We ran GLLB-SC on Ca$_{3}$Sb$_{2}$ [P$\bar{3}$m1, No. 164] and found that its calculated band gap is 1.16 eV.
We ran r²SCAN, harmonic on Sr2Sc2(B2O5)(BO3)2 [P-1] and found that its r2SCAN-calculated lowest optical vibrational frequency at Γ (minus sign for imaginary modes) is 63 cm⁻¹, its max. phonon frequency at q = 0 (r2SCAN, without NAC) is 1367 cm⁻¹, its DFT (r2SCAN) frequency of the lowest-lying period-doubling lattice mode (imaginary taken as negative) is 33 cm⁻¹, its r2SCAN most negative phonon frequency (0 if no imaginary modes) is 0 cm⁻¹, its highest lattice vibrational frequency from the r2SCAN meta-GGA is 1490 cm⁻¹ and its average phonon frequency ⟨ω⟩ calculated with r2SCAN is 510 cm⁻¹.
When Al$_{2}$Sn [Fm$\bar{3}$m, No. 225] is calculated with r²SCAN, the enthalpy of formation is 0.38 eV atom⁻¹.
We ran PBEsol+DMFT at 600 K with a fixed double counting on ReMnSi [Pnma, No. 62] (double counting: fixed, kelvin: 600) and found that its relative DMFT spectral weight of the magnetic ions at the poorer gap edge (taken as 0 for no gap or a gap set by a wide band) is 0.0 %.
When RbKMnCl5 [P4/nmm] is calculated with r²SCAN+U, the magnetization M is 0.00 μB per atom.
We ran r²SCAN+rVV10 on the (01$\bar{1}$1) face of CaAl$_{2}$Si$_{2}$ [P$\bar{3}$m1, No. 164] and found that its work function is 3.71 eV.
We ran GGA-PBEsol on the (11$\bar{2}$0) face of LiFeN [P6$_{3}$mc, No. 186] (7.3 Å film) (remark: doubtful) and found that its E$_{surf}$ is 1.82 J m⁻².
When CsTeF$_{7}$ [Cmcm, No. 63] is calculated with GGA-PBE, the enthalpy of formation is -2.17 eV atom⁻¹.
When RuCu$_{2}$Al [P$\bar{3}$m1, No. 164] is calculated with GGA-PBEsol, the in-plane ρ$_{0}$ × λ (⊥ c) is 6.898 10⁻¹⁶ Ω m², the c-axis resistivity–mean free path product is 10.02 10⁻¹⁶ Ω m², the Poisson's ratio (Hill) is 0.320, the polycrystalline longitudinal elastic wave velocity v$_{l}$ is 5.800 km/s, the polycrystalline shear wave velocity is 2.983 km/s and the Debye temperature (elastic) is 425.8 K.
When ZrWAlC [P$\bar{6}$m2, No. 187] is calculated with revPBE, the mean atomic volume is 15.3 Å3/atom.
When K$_{2}$S [Fm$\bar{3}$m, No. 225] is calculated with GW (G0W0@PBE), the calculated band gap is 3.99 eV.
When TiNb$_{2}$MoN$_{4}$ [P3m1, No. 156] (-1% biaxial strain in the (11-20) plane) is calculated with r²SCAN, the mean atomic volume is 10.2 Å3/atom.
When Cs$_{2}$RbAgTe$_{2}$ [Cmcm, No. 63] is calculated with r²SCAN, the magnetization M is 0.00 μB per atom.
We ran r²SCAN+rVV10 on Mn$_{3}$Rh$_{4}$Bi [R$\bar{3}$m, No. 166] and found that its magnetization M is 1.76 μB per atom.
We ran DFT-LDA on ThIrGe [Pnma, No. 62] (compare: mixture) and found that its V$_{0}$ (LDA) is 19.58 Å3/atom and its formation energy in the local density approximation is -0.909 eV atom⁻¹.
When Be$_{2}$Al$_{7}$C [P$\bar{3}$m1, No. 164] is calculated with r²SCAN, the spectral bandwidth of optical hyperbolicity is 0.00 eV, the C* is 4, the perceptual lightness L* is 91, the colour coordinate a* is -2, the b* is -3 and the smallest principal value of ħω_p is 8.94 eV.
We ran r²SCAN on Rb2Pt3Tl4Pb [P6/mmm] and found that its ρ$_{calc}$ is 7.57 g cm⁻³, its ΔE vs. competing phases is 53 meV/atom, its atomisation energy per atom is 3.16 eV atom⁻¹ and its DOS at E$_{F}$ is 0.54 per eV per atom.
When LiYS$_{2}$ [R$\bar{3}$m, No. 166] is calculated with GGA-PBEsol, the compression modulus is 53 GPa.
We ran r²SCAN+rVV10 on GaThN [P4/nmm, No. 129] and found that its enthalpy of formation is -1.20 eV atom⁻¹.
When orthorhombic KNbO$_{3}$ is calculated with r²SCAN, the magnetization M is 0.00 μB per atom.
We ran r²SCAN+rVV10 on Li$_{2}$C$_{12}$IBr [P1, No. 1] and found that its magnetization M is 0.00 μB per atom.
When Nb$_{2}$O$_{3}$ [C2/c, No. 15] is calculated with r²SCAN, the ρ$_{calc}$ is 6.70 g cm⁻³, the atomisation energy per atom is 6.71 eV atom⁻¹ and the DOS at E$_{F}$ is 0.072 per eV per atom.
When FeBe$_{3}$ [Pm$\bar{3}$m, No. 221] is calculated with GGA-PBE, the mean atomic volume is 8.5 Å3/atom.
When GdVO4 [I41/amd] is calculated with r²SCAN, the highest magnetic moment on any atom is 6.88 μB, the μ$_{0M}$ is 0.00 T and the energy of the lowest non-ferromagnetic order relative to the ferromagnetic state is -1 meV per magnetic atom.